Simulation summary

4H-germanium by DFT-r2SCAN -> VB1–VB2 splitting 0.00 eV
MgAl₂S₄ (magnesium thioaluminate) (space group R3̄m) by r²SCAN+rVV10 -> VB1–VB2 splitting 0.00 eV
Rb₃AuSn₄ (space group Pmmn) by DFT-r2SCAN -> VB1–VB2 splitting 0.00 eV
LaCoN₃ (space group P1̄) by DFT-r2SCAN -> VB1–VB2 splitting 0.32 eV
RaSrGa₄O₈ (space group Imm2) by DFT-r2SCAN -> VB1–VB2 splitting 0.00 eV
Fr₂Tl₃F₅ (space group C2/m) by DFT-r2SCAN -> VB1–VB2 splitting 0.20 eV
Sr₃V₂O₈ (strontium orthovanadate) (space group R3̄m) by DFT-r2SCAN -> VB1–VB2 splitting 0.00 eV
FrLiWO4 (space group I-4) by r²SCAN+U -> VB1–VB2 splitting 0.00 eV
AgZr₂(PO₄)₃ (silver zirconium phosphate) (space group R3̄c) by DFT-r2SCAN -> VB1–VB2 splitting 0.00 eV
Cs₂Ni₃S₄ (space group P6₃/mmc) by r²SCAN+rVV10 -> VB1–VB2 splitting 0.00 eV
Rb₃BiV₂O₈ (space group P3̄m1) by DFT-r2SCAN -> VB1–VB2 splitting 0.12 eV
Tl₃TeCl (space group C2/m) by r²SCAN+rVV10 -> VB1–VB2 splitting 0.24 eV